Simulation summary

At the DFT (r2SCAN) level, BiRhTb (space group P6_3mc) shows a unit-cell volume of 137.6 Å³, a number of atoms in the cell of 6 and a volume per atom of 22.93 Å³.

At the DFT (r2SCAN) level, Au3Ta (space group P4/mmm) shows a cell volume (Z = 1) of 69.80 Å³ and a volume per atom of 17.45 Å³.

At the rSCAN level, rock-salt SSr (space group Fm-3m) shows a volume of the conventional unit cell of 220.3 Å³, a number of formula units Z of 4 and a volume per atom of 27.54 Å³.

At the DFT-PBEsol level, FH4N (space group P6_3mc) shows a unit cell volume (12 atoms) of 117.4 Å³ and a volume per atom of 9.787 Å³.

At the DFT (r2SCAN) level, HLi2O4P (space group Pmn2_1) shows a unit cell volume of 157.4 Å³ and a number of atoms in the cell of 16.

At the DFT-PBE level, Sn2GeSi (space group Pm) shows a cell volume V of 459.6 Å³, a number of atoms in the cell of 16 and a volume per atom of 28.73 Å³.

At the PET-OMAD-S+D3(BJ) (machine-learned potential) level, BiI3 (space group P-3) shows a unit-cell volume (24 atoms) of 971.7 Å³.

At the DFT (r2SCAN) level, Al2AuCr (space group P-3m1) shows a volume of the conventional unit cell (20 atoms) of 329.4 Å³ and a volume per atom of 16.47 Å³.